{"compound": "La₇GdO₁₂", "space_group": "I2₁2₁2₁", "system": "temp. 600 K", "method": "r²SCAN", "lattice contribution to the thermal conductivity along a within one grain of size 100 nm [W/(m K)]": 2.3, "lattice thermal conductivity κL of an individual 100 nm crystallite along the b axis [W/(m K)]": 2.3, "lattice thermal conductivity κL of an individual 100 nm crystallite along the c axis [W/(m K)]": 2.2}
{"compound": "Zr(0001) deposited on ScAl₃C₃(101̄0)", "method": "r2SCAN+rVV10 with HSE06 band edges", "remark": "this method failed a lab check: a barrier's change between two metals on one substrate", "n-type Schottky barrier [eV]": 0.127, "p-type Schottky barrier [eV]": 0.602}
{"compound": "Cu(100)/GeAsSe(001) interface", "method": "r2SCAN+rVV10", "minimum atom–atom distance between film and substrate [Å]": 2.41, "interface dipole potential step ΔV [eV]": -0.0639}
{"compound": "Gd2(C3H2O6)3·6H2O", "space_group": "R32", "method": "r2SCAN+rVV10", "Nv at 300 K [cm⁻³]": 2.3e+20, "splitting between the top valence band and the next same-spin band [eV]": 0.00, "E_VBM − E_VBM(opposite spin) [eV]": 0.01}
{"compound": "Hf₄CoP", "space_group": "I422", "method": "HISS", "volume per atom [Å³ per atom]": 18}
{"compound": "3C-carborundum", "space_group": "F4̄3m", "system": "potassium dopant on a silicon site", "method": "r2SCAN with HSE06 band edges", "N_unpaired (q = 0)": 3, "N_unpaired (q = -1)": 2}
{"compound": "1T-platinum(IV) selenide", "space_group": "P3̄m1", "system": "magnesium dopant on a platinum site, site fraction 1/9", "method": "optB86b-vdW", "DOS near EF (about ±0.4 eV) [states/eV per atom]": 0.302}
{"compound": "cubic Laves phase GdRh₂", "method": "r²SCAN", "N(EF) [per eV per atom]": 0.48}
{"compound": "diamond (carbon)", "system": "beryllium–vacancy pair", "method": "HSE06", "pairing energy (Fermi energy at the valence band edge, energy released on pairing) [eV]": 4.12, "pairing energy (Fermi energy at mid-gap, energy released on pairing) [eV]": 3.46, "pairing energy (neutral defects, energy released on pairing) [eV]": 5.20}
{"compound": "Y₃SiC", "space_group": "Pm3̄m", "method": "BEEF-vdW", "DOS near EF (about ±0.2 eV) [states/eV per atom]": 0.436}
{"compound": "Cs₄Rb₃KH₈", "space_group": "R3̄m", "method": "r2SCAN+rVV10", "formation enthalpy [eV atom⁻¹]": -0.3}
{"compound": "Ba₂W₃O₁₀", "space_group": "C2/m", "method": "r2SCAN+U", "B/G ratio": 2.04, "longitudinal acoustic velocity [km s⁻¹]": 5.05, "transverse sound velocity [km s⁻¹]": 2.75, "average acoustic velocity [km s⁻¹]": 3.07, "TD [K]": 382, "minimum lattice thermal conductivity κ_min [W/(m K)]": 1.0}
{"compound": "titania-II", "space_group": "Pbcn", "system": "chlorine dopant on an oxygen site", "method": "r2SCAN with HSE06 band edges", "remark": "further charges may be stable", "ZPL for capture of a valence-band hole (initial charge state 0) [eV]": 3.72, "structural relaxation energy after a defect of charge 0 captures a hole [eV]": 0.64, "avg. phonon energy (h⁺ capture at q = 0) [meV]": 80, "S (Huang–Rhys, lower bound) for h⁺ capture at q = 0": 8.0, "classical NMP hole-capture barrier (initial charge state 0) [eV]": 3.68, "free-to-bound emission peak (radiative hole capture, initial q = 0) [eV]": 3.08}
{"compound": "magnesium selenide (MgSe)", "space_group": "R3m", "system": "uniaxially strained by +3% along [11̄00], zero transverse strain", "method": "PBEsol", "lowest Γ-point phonon frequency excluding acoustic modes (imaginary reported as negative) [cm-1]": 49.25, "mean clamped-ion dielectric constant": 4.769, "zero-frequency electronic refractive index (directional average)": 2.184, "expt.": "unstrained MgSe (phase not stated): refractive index = 2.42 (at 589 nm); unstrained MgSe (rock-salt, Fm-3m): electronic permittivity = 5.95"}
{"compound": "TiP₃TeO₁₂", "space_group": "R3c", "method": "r²SCAN", "(ρλ)_max (worst transport axis) [×10⁻¹⁶ Ω m²]": 71.0}
{"compound": "Co₂₅Al₄", "space_group": "I4̄3m", "method": "r²SCAN", "N(EF) [per eV per atom]": 0.94}
{"compound": "ScCr₂B₆", "space_group": "P6/mmm", "method": "r²SCAN", "number of electrons in occupied 3d states per Sc atom": 2.0, "band center ε_3d − EF of occupied Sc states [eV]": -3.85, "number of electrons in occupied 3d states per Cr atom": 5.0, "band center ε_3d − EF of occupied Cr states [eV]": -2.58, "number of electrons in occupied 2p states per B atom": 2.6, "band center ε_2p − EF of occupied B states [eV]": -5.21}
{"compound": "Ba2SnOF6", "space_group": "Cc", "system": "electrons", "method": "HSE06+SOC", "thermopower at 900 K for a doping level of 1e+18 cm⁻³ [μV/K]": -587, "thermopower at 900 K for a doping level of 1e+19 cm⁻³ [μV/K]": -390, "thermopower at 900 K for a doping level of 1e+20 cm⁻³ [μV/K]": -202, "thermopower at 900 K for a doping level of 1e+21 cm⁻³ [μV/K]": -67}
{"compound": "BaCa2ZnSnSiO8", "space_group": "P3", "method": "PBEsol", "remark": "doubtful", "harmonic mean of the directional hole effective masses [m_e]": 2.727}
{"compound": "MnFe2O4", "space_group": "R-3", "system": "(10-10) surface", "method": "r2SCAN+U", "surface formation energy [J/m²]": 0.9}
{"compound": "LiBi₂RuO₆", "space_group": "P2₁/c", "method": "r²SCAN", "average Bader charge of Li [e]": 0.91, "average Bader charge of Bi [e]": 2.01, "average Bader charge of Ru [e]": 2.03, "average Bader charge of O [e]": -1.16}
{"compound": "Zr₄RhZn", "space_group": "I422", "method": "r²SCAN", "4d-projected local density of states at the Fermi level per eV per zirconium atom": 1.04, "4d-projected local density of states at the Fermi level per eV per rhodium atom": 0.29, "3d-projected local density of states at the Fermi level per eV per zinc atom": 0.022}
{"compound": "Zn₄P₆ON₁₂", "space_group": "I4̄3m", "system": "electrons in the conduction band", "method": "r2SCAN+SOC", "thermopower at 900 K for a doping level of 1e+18 cm⁻³ [μV/K]": -697, "thermopower at 900 K for a doping level of 1e+19 cm⁻³ [μV/K]": -499, "thermopower at 900 K for a doping level of 1e+20 cm⁻³ [μV/K]": -301, "thermopower at 900 K for a doping level of 1e+21 cm⁻³ [μV/K]": -106}
{"compound": "LaSbTe", "space_group": "Pnma", "method": "r2SCAN+rVV10", "σ_abs/V for a small spherical nanoparticle in water at λ = 400–700 nm [μm²/μm³]": 14, "σ_abs/V for a small spherical nanoparticle in water at λ = 700–1350 nm [μm²/μm³]": 5.0}